Calculated properties

Within HSE06, trigonal Na2Li4UO6 (sodium lithium uranium oxide) (P-3m1, No. 164) is found to have a volume of the unit cell (13 atoms) of 172.1 Å³.
tetragonal MgMnSi (magnesium manganese silicide) (P4/nmm, No. 129) was studied in r2SCAN (remark: doubtful), where its volume of the unit cell (Z = 2) equals 94.87 Å³.
Within MACE-MPA-0 (machine-learned potential), ZnSnPAs (R3m) is found to have a volume of the unit cell (hexagonal axes, Z = 3) of 298.9 Å³.
LiMg2 (P-3m1) was studied in MEAM (force field), where its volume of the unit cell (6 atoms) equals 134.1 Å³.